First-principles data

At the r2SCAN+rVV10 level, CsLiGaI$_3$ (P2$_1$/m) shows a 5p-projected electron count per Cs site in the occupied bands of 6.0, a VBM-referenced center of mass of the occupied Cs 5p partial DOS of -8.14 eV, a 4s-projected electron count per Ga site in the occupied bands of 2.0, a VBM-referenced center of mass of the occupied Ga 4s partial DOS of -3.22 eV, a 4p-projected electron count per Ga site in the occupied bands of 1.1 and a 5p-projected electron count per I site in the occupied bands of 5.5.
According to r2SCAN+rVV10, C$_9$H$_{16}$O$_5$S (P2$_1$) has a 3p-projected electron count per S site in the occupied bands of 4.3 and a VBM-referenced center of mass of the occupied S 3p partial DOS of -1.99 eV.
At the r2SCAN level, La$_3$B$_2$N$_5$ (P2$_1$/c) shows a 5d-projected electron count per La site in the occupied bands of 1.4, a VBM-referenced center of mass of the occupied La 5d partial DOS of -2.49 eV, a 4f-projected electron count per La site in the occupied bands of 0.2, a VBM-referenced center of mass of the occupied La 4f partial DOS of -1.60 eV, a 2p-projected electron count per B site in the occupied bands of 1.2 and a VBM-referenced center of mass of the occupied B 2p partial DOS of -4.51 eV.
At the r2SCAN+rVV10 level, AgS$_2$O$_6$F$_2$ (P$\bar{1}$) shows a 2p-projected electron count per F site in the occupied bands of 5.4 and a VBM-referenced center of mass of the occupied F 2p partial DOS of -5.31 eV.
According to r2SCAN, Zr$_2$As (P$\bar{6}$2m) has a 4d-projected electron count per Zr site in the occupied bands of 3.2, an occupied Zr 4d band center relative to the Fermi level of -2.29 eV, a 4s-projected electron count per As site in the occupied bands of 1.5, an occupied As 4s band center relative to the Fermi level of -12.21 eV, a 4p-projected electron count per As site in the occupied bands of 3.7 and an occupied As 4p band center relative to the Fermi level of -4.43 eV.
According to r2SCAN, CaB2TeO6 (R-3) has a 2p-projected electron count per O site in the occupied bands of 5.0 and a VBM-referenced center of mass of the occupied O 2p partial DOS of -3.93 eV.
At the r2SCAN+U level, Cs$_2$BaU$_2$O$_7$ (I4/mmm) shows a 5f-projected electron count per U site in the occupied bands of 2.6, a VBM-referenced center of mass of the occupied U 5f partial DOS of -1.52 eV, a 2p-projected electron count per O site in the occupied bands of 4.8 and a VBM-referenced center of mass of the occupied O 2p partial DOS of -2.76 eV.
At the r2SCAN+rVV10 level, Ta2MoTe6 (Cm) shows a 5p-projected electron count per Te site in the occupied bands of 4.2 and an occupied Te 5p band center relative to the Fermi level of -2.88 eV.
At the r2SCAN+rVV10 level, Cs8Au3Br4Cl (R-3m) shows a 5p-projected electron count per Cs site in the occupied bands of 6.0, a VBM-referenced center of mass of the occupied Cs 5p partial DOS of -7.29 eV, a 5d-projected electron count per Au site in the occupied bands of 10, a VBM-referenced center of mass of the occupied Au 5d partial DOS of -1.10 eV, a 4p-projected electron count per Br site in the occupied bands of 5.8 and a VBM-referenced center of mass of the occupied Br 4p partial DOS of -1.33 eV.
According to r2SCAN+U, LaCuNb$_2$O$_7$Cl (Pbam) has a 5d-projected electron count per La site in the occupied bands of 1.1, a VBM-referenced center of mass of the occupied La 5d partial DOS of -2.95 eV, a 4f-projected electron count per La site in the occupied bands of 0.2, a VBM-referenced center of mass of the occupied La 4f partial DOS of -1.90 eV, a 3d-projected electron count per Cu site in the occupied bands of 9.2 and a VBM-referenced center of mass of the occupied Cu 3d partial DOS of -3.44 eV.
At the r2SCAN level, LaScSi$_4$ (Pbam) shows a 3p-projected electron count per Si site in the occupied bands of 2.9 and an occupied Si 3p band center relative to the Fermi level of -4.06 eV.
At the r2SCAN level, La6Ir3In (P21/m) shows a 5s-projected electron count per In site in the occupied bands of 1.3, an occupied In 5s band center relative to the Fermi level of -5.20 eV, a 5p-projected electron count per In site in the occupied bands of 2.2 and an occupied In 5p band center relative to the Fermi level of -1.00 eV.
At the r2SCAN level, Sr$_3$RhCu (P2$_1$/m) shows a 4d-projected electron count per Rh site in the occupied bands of 9.1, an occupied Rh 4d band center relative to the Fermi level of -1.52 eV, a 3d-projected electron count per Cu site in the occupied bands of 9.9 and an occupied Cu 3d band center relative to the Fermi level of -2.72 eV.
According to r2SCAN, CrMnGa (I4mm) has a 4p-projected electron count per Ga site in the occupied bands of 2.6 and an occupied Ga 4p band center relative to the Fermi level of -3.70 eV.
According to r2SCAN+rVV10, rhombohedral Ag3Bi2K2Rb (R-3m, No. 166) has a 6s-projected electron count per Bi site in the occupied bands of 1.8, a VBM-referenced center of mass of the occupied Bi 6s partial DOS of -10.05 eV, a 6p-projected electron count per Bi site in the occupied bands of 4.3 and a VBM-referenced center of mass of the occupied Bi 6p partial DOS of -1.10 eV.
At the r2SCAN level, Y3PtIn3Si2 (P-62m) shows a 4d-projected electron count per Y site in the occupied bands of 2.2, an occupied Y 4d band center relative to the Fermi level of -2.76 eV, a 5d-projected electron count per Pt site in the occupied bands of 9.0, an occupied Pt 5d band center relative to the Fermi level of -4.07 eV, a 5s-projected electron count per In site in the occupied bands of 1.0 and an occupied In 5s band center relative to the Fermi level of -6.87 eV.